AgGaSe<sub>2</sub> (101) with a Cu (110) overlayer / r2SCAN+rVV10 / minimum atom–atom distance between film and substrate: 2.40 Å / interfacial dipole: -0.0724 eV
I4/mcm Nb5Si3(110) on Fm-3m GeTe(110) / r2SCAN+rVV10 / minimum atom–atom distance between film and substrate: 2.40 Å / interfacial dipole: -0.523 eV
Ge (110) with an YPt<sub>2</sub> (110) overlayer / r2SCAN+rVV10 / minimum atom–atom distance between film and substrate: 2.44 Å / interfacial dipole: -0.465 eV